r2SCAN+U+rVV10 run on I4 In1 K1 Mn1 (space group No. 11) finished: d_NN(Mn–I) = 2.69 Å, d_NN(In–I) = 3.47 Å, d_NN(K–I) = 3.49 Å
r2SCAN+rVV10 run on IOF3 (space group P212121) finished: d_NN(I–O) = 1.80 Å, d_NN(I–F) = 1.88 Å
r²SCAN run on Pb3 U1 (space group No. 221) finished: d_NN(U–Pb) = 3.44 Å
r2SCAN+U+rVV10 run on Br7 Cs2 Fe2 (space group No. 8) finished: d_NN(Fe–Br) = 2.35 Å, d_NN(Cs–Br) = 3.66 Å
r2SCAN+rVV10 run on Cu1 Pd5 Te8 (space group No. 216) finished: d_NN(Cu–Te) = 2.55 Å, d_NN(Pd–Te) = 2.60 Å
r2SCAN+rVV10 run on Cs1 Se3 Si1 Tl1 (space group No. 2) finished: d_NN(Si–Se) = 2.23 Å, d_NN(Tl–Se) = 3.02 Å, d_NN(Cs–Se) = 3.56 Å
r²SCAN run on B6 Cd1 O18 Sn1 Sr6 (space group No. 148) finished: d_NN(B–O) = 1.36 Å, d_NN(Sn–O) = 2.05 Å, d_NN(Cd–O) = 2.34 Å, d_NN(Sr–O) = 2.50 Å
r²SCAN run on Cr1 Mn2 Na3 Se6 (space group No. 12) finished: d_NN(Cr–Se) = 2.56 Å, d_NN(Mn–Se) = 2.61 Å, d_NN(Na–Se) = 2.95 Å
r²SCAN run on Au7 Cu5 Mg1 (space group No. 44) finished: first-neighbor distance r(Cu–Cu) = 2.52 Å, d_NN(Cu–Au) = 2.59 Å, d_NN(Mg–Au) = 2.91 Å
r²SCAN run on Al15 Er4 Gd1 (space group No. 166) finished: first-neighbor distance r(Al–Al) = 2.71 Å, d_NN(Er–Al) = 2.95 Å, d_NN(Gd–Al) = 3.03 Å
r2SCAN+rVV10 run on K2 Mg1 S4 Sn1 (space group No. 82) finished: d_NN(Sn–S) = 2.40 Å, d_NN(Mg–S) = 2.43 Å, d_NN(K–S) = 3.06 Å
r2SCAN+U run on Cu1 Li1 O9 P3 (space group No. 19) finished: d_NN(P–O) = 1.48 Å, d_NN(Cu–O) = 1.96 Å, d_NN(Li–O) = 2.07 Å
r²SCAN run on Ga2 La2 Si1 (space group No. 12) finished: first-neighbor distance r(Ga–Ga) = 2.44 Å, d_NN(Ga–Si) = 2.45 Å, d_NN(La–Ga) = 3.16 Å, d_NN(La–Si) = 3.21 Å
r2SCAN+rVV10 run on P2 Se6 Sn1 (space group No. 146) finished: d_NN(P–Se) = 2.19 Å, d_NN(Sn–Se) = 2.73 Å
r2SCAN+rVV10 run on Au1 Ba8 N2 (space group No. 15) finished: d_NN(Ba–N) = 2.44 Å, d_NN(Ba–Au) = 3.33 Å
r2SCAN+rVV10 run on C₁₂H₈CuN₅S₂ (space group No. 2) finished: d_NN(C–H) = 1.08 Å, d_NN(C–N) = 1.17 Å, d_NN(C–S) = 1.78 Å, d_NN(Cu–N) = 1.90 Å